{"formula": "orthorhombic CuNi2Co", "sg": "Pmm2", "xc": "WC", "remark": "another spin order may be lower", "total spin moment [μB/formula unit]": 2.81}
{"formula": "monoclinic BaFe2P4O14", "sg": "C2/c", "xc": "r2SCAN+U", "magnetic moment [μB per formula unit]": 0.00}
{"formula": "cubic FeMn2Ge", "sg": "F-43m", "xc": "HSE03", "remark": "other calculations of this phase find no net moment", "magnetic moment [μB per formula unit]": 11.18}
{"formula": "hexagonal Ga3Ir", "sg": "P63/mmc", "xc": "DFT (r2SCAN)", "net moment [μB/formula unit]": 0.00}
{"formula": "monoclinic VNiO4", "sg": "C2/c", "xc": "DFT (r2SCAN)", "remark": "other calculations of this phase find no net moment", "total magnetic moment per formula unit [μB]": 1.00}
{"formula": "orthorhombic TiFeNiO5", "sg": "Amm2", "xc": "DFT (r2SCAN)", "total magnetic moment per formula unit [μ_B]": 0.00}
{"formula": "MgNi3CoO8", "sg": "P-1", "xc": "r2SCAN+U", "magnetic moment [μB per formula unit]": 1.00}
{"formula": "rhombohedral SnTiMn2O6", "sg": "R3", "xc": "r2SCAN+U", "net moment per formula unit [μB]": 0.00}
{"formula": "RbPbO(BO3)", "sg": "Pnma", "xc": "DFT (r2SCAN)", "total spin moment [μB/formula unit]": 0.00}
{"formula": "rhombohedral ScTl2KF6", "sg": "R-3", "xc": "DFT (r2SCAN)", "total spin moment [μB/formula unit]": 0.00}
{"formula": "tetragonal Cr2LaSiGeC", "sg": "P4mm", "xc": "WC", "remark": "another spin order may be lower", "total magnetic moment per formula unit [μ_B]": 2.27}
{"formula": "monoclinic MnCuO2", "sg": "C2/c", "xc": "r2SCAN+U", "total spin moment per formula unit [μB]": 0.00}
{"formula": "NbMoSe3Te", "sg": "P3m1", "xc": "r2SCAN+rVV10", "remark": "doubtful: two programs disagree under rVV10; another spin order may be lower", "total magnetic moment per formula unit [μ_B]": 0.86}
{"formula": "orthorhombic MnGdCsSe3", "sg": "Cmcm", "xc": "r2SCAN+rVV10", "net magnetic moment [μB per formula unit]": 0.00}
{"formula": "Al2HfSiSe4", "sg": "P-3m1", "xc": "hybrid DFT (HSE06)", "magnetic moment [μB/formula unit]": 0.00}
{"formula": "triclinic CdAg2SiTe3S", "sg": "P1", "xc": "HSE06+D3", "total magnetic moment per formula unit [μ_B]": 0.00}